When Fe₃Cr₂SnP₆O₂₄ [P1] is calculated with HSE, the largest magnitude of the magnetisation integrated over one Fe-centred atomic sphere is 4.03 μB and the largest magnitude of the magnetisation integrated over one Cr-centred atomic sphere is 3.19 μB.
We ran HSE on TiLaSi₂O₇ [C2] and found that its largest magnitude of the magnetisation integrated over one Ti-centred atomic sphere is 0.71 μB.
When NiLaTeO₆ [C2] is calculated with HSE, the largest magnitude of the magnetisation integrated over one Ni-centred atomic sphere is 0.89 μB.
We ran HSE on CoCsAsCl₆ [C2] and found that its largest magnitude of the magnetisation integrated over one Co-centred atomic sphere is 2.69 μB.
We ran HSE on SrCuMg30O32 [P4/mmm] and found that its largest magnitude of the magnetisation integrated over one Cu-centred atomic sphere is 0.74 μB.
When URb₂Sb₃O₁₂ [R-3m] is calculated with HSE, the largest magnitude of the magnetisation integrated over one O-centred atomic sphere is 0.12 μB.
We ran HSE on TlMn₃C₄O₁₂ [R32] and found that its largest magnitude of the magnetisation integrated over one Mn-centred atomic sphere is 4.23 μB and its largest magnitude of the magnetisation integrated over one Tl-centred atomic sphere is 0.25 μB.
When IrKCsF₆ [P312] is calculated with HSE, the largest magnitude of the magnetisation integrated over one Ir-centred atomic sphere is 0.55 μB.
When UBa₆O₈ [Fm-3m] is calculated with HSE, the largest magnitude of the magnetisation integrated over one U-centred atomic sphere is 0.97 μB.
We ran HSE on Ni₄ZnMgO₈ [C2/m] and found that its largest magnitude of the magnetisation integrated over one Ni-centred atomic sphere is 1.72 μB.
We ran HSE on NiCs₂SF₆ [I4/mmm] and found that its largest magnitude of the magnetisation integrated over one Ni-centred atomic sphere is 1.71 μB.
When FeLiNaCl₅ [C2/c] is calculated with HSE, the largest magnitude of the magnetisation integrated over one Fe-centred atomic sphere is 3.94 μB and the largest magnitude of the magnetisation integrated over one Cl-centred atomic sphere is 0.14 μB.
We ran HSE on PaBaTl₂F₈ [I-4m2] and found that its largest magnitude of the magnetisation integrated over one Pa-centred atomic sphere is 0.84 μB.
We ran HSE on Ca3Ce2PaP6 [C2/m] and found that its largest magnitude of the magnetisation integrated over one Ce-centred atomic sphere is 0.78 μB.
When CrNiTlCl₆ [P312] is calculated with HSE, the largest magnitude of the magnetisation integrated over one Cr-centred atomic sphere is 2.77 μB and the largest magnitude of the magnetisation integrated over one Ni-centred atomic sphere is 1.68 μB.
When NiZn₂TeO₆ [C2/c] is calculated with HSE, the largest magnitude of the magnetisation integrated over one Ni-centred atomic sphere is 1.69 μB.
We ran HSE on FeCs₃Cl₅ [I4/mcm] and found that its largest magnitude of the magnetisation integrated over one Fe-centred atomic sphere is 3.49 μB.
When FeMnLiO₄ [Imma] is calculated with HSE, the largest magnitude of the magnetisation integrated over one Fe-centred atomic sphere is 4.02 μB, the largest magnitude of the magnetisation integrated over one Mn-centred atomic sphere is 2.68 μB and the largest magnitude of the magnetisation integrated over one O-centred atomic sphere is 0.21 μB.
We ran HSE on CsIr(PO4)2 [C2/m] and found that its largest magnitude of the magnetisation integrated over one Ir-centred atomic sphere is 0.84 μB.
We ran HSE on Mo₂VCrO₆ [R3] and found that its largest magnitude of the magnetisation integrated over one Cr-centred atomic sphere is 2.44 μB, its largest magnitude of the magnetisation integrated over one Mo-centred atomic sphere is 1.65 μB and its largest magnitude of the magnetisation integrated over one V-centred atomic sphere is 1.51 μB.
When VSrO₃ [P2₁/m] is calculated with HSE, the largest magnitude of the magnetisation integrated over one V-centred atomic sphere is 0.74 μB.
We ran HSE on Cu₃BaO₄ [Cmmm] and found that its largest magnitude of the magnetisation integrated over one Cu-centred atomic sphere is 0.69 μB.
We ran HSE on Co₄Gd₈Ba₅O₂₁ [I4/m] and found that its largest magnitude of the magnetisation integrated over one Gd-centred atomic sphere is 6.88 μB and its largest magnitude of the magnetisation integrated over one Co-centred atomic sphere is 2.52 μB.
We ran HSE on Nb₂Lu₂O₇ [Fd-3m] and found that its largest magnitude of the magnetisation integrated over one Nb-centred atomic sphere is 0.42 μB.
We ran HSE on FeMgCl₅ [C2/c] and found that its largest magnitude of the magnetisation integrated over one Fe-centred atomic sphere is 3.94 μB and its largest magnitude of the magnetisation integrated over one Cl-centred atomic sphere is 0.14 μB.
We ran HSE on ZnCuK₂F₆ [P4/mmm] and found that its largest magnitude of the magnetisation integrated over one Cu-centred atomic sphere is 0.85 μB.
When CrLi₄SbPo₂O₁₂ [P1] is calculated with HSE, the largest magnitude of the magnetisation integrated over one O-centred atomic sphere is 0.16 μB.
We ran HSE on Fe₂LiRbCl₈ [C2/m] and found that its largest magnitude of the magnetisation integrated over one Fe-centred atomic sphere is 3.94 μB and its largest magnitude of the magnetisation integrated over one Cl-centred atomic sphere is 0.15 μB.
When AuNiSe₂ [R-3m] is calculated with HSE, the largest magnitude of the magnetisation integrated over one Ni-centred atomic sphere is 1.16 μB.
We ran HSE on CsRbCuBr4 [P21/m] and found that its largest magnitude of the magnetisation integrated over one Cu-centred atomic sphere is 0.60 μB.
We ran HSE on Mn5(PO4)2(P2O7)2 [P21/c] and found that its largest magnitude of the magnetisation integrated over one Mn-centred atomic sphere is 3.78 μB.
We ran HSE on Sn₃NiLi₂O₈ [R-3m] and found that its largest magnitude of the magnetisation integrated over one Ni-centred atomic sphere is 1.71 μB.